DFT results

formula, symmetry, method, ΘCW [K]
Gd2MgCoO6, R-3, r2SCAN+U, -7.9